Simulation summary

Ga₂Rh₂Sr [#139] | r2SCAN | wavelength at the reflectance minimum 480 nm | reflectance at the dip 48 %
MnSrBaO₄ [#107], La_{Sr} center, substituted fraction x = 1/4 | r2SCAN | total magnetization of the cell 1 Bohr magnetons | maximum atom-resolved spin moment 3.034 Bohr magnetons
AgPtBa₆ [#163] | r2SCAN | net spin magnetisation including spin-orbit coupling 0.62 μB per formula unit
Ag₂KSbS₄ [#121], at the r2SCAN+rVV10 geometry | B3LYP | calculated lowest direct bandgap 2.43 eV
YBa₂HO₃ [#129], Vac_{O} center, Wyckoff site 2c, atomic coordinates 0.25, 0.25, 0.92 | HSE06 | (-1/-2) charge transition level above the VBM 4.53 eV | (-1/-2) charge transition level below the CBM 0.06 eV
AlLiK₂P₂ [#72], Tm_{Li} center, at the defect's most favorable μ limit | r2SCAN with HSE06 band edges | midgap formation energy 1.67 eV
IrBaNaH₆ [#216] | r2SCAN+SOC | spin-orbit splitting energy Δ_0 of the valence band 0.56 eV | spin splitting ΔE_VB 0.00 meV | spin-splitting energy ΔE (CB) 6 meV | conduction band spin splitting parameter α_c 0.18 eV Å
bixbyite yttria, (Ca_{Y}–Zr_{Y}) defect complex | HSE06 (remark: the host may rearrange around Ca_Y(+1)) | complex binding energy for Fermi level at the host's own trapped hole's level (positive means attraction) -0.08 eV
ScCuF₅ [#15] | HSE06 | largest unsigned sphere-projected magnetic moment among copper sites 0.83 Bohr magnetons
RuLi₃O₄ [#13], at T = 300 K | r2SCAN | intragranular κ_lat along the a axis (grain size 100 nm) 2.7 W/(m·K) | intragranular κ_lat along the b axis (grain size 100 nm) 2.6 W/(m·K) | intragranular κ_lat along the c axis (grain size 100 nm) 3.3 W/(m·K)
K₃HF₂ [#71] | HSE06 | calculated lowest direct bandgap 5.95 eV | calculated E_g^SOC 5.37 eV
Nb₃SBr₇ [#156], O_{Br} center, Wyck. 3d, x/a = 0.83, y/b = 0.17, z/c = 0.73 | r2SCAN+rVV10 with HSE06 band edges | zero-phonon transition energy for hole capture by the q = -1 defect 1.22 eV | relaxation energy for hole capture in charge state -1 0.29 eV | mean phonon energy E_ph for capture of a hole by the -1 charge state 42 meV | lower limit on the Huang–Rhys factor for hole capture by a center of charge -1 7.0 | classical NMP hole-capture barrier (initial charge state -1) 0.72 eV | PL peak position for radiative hole capture by the -1 charge state 0.92 eV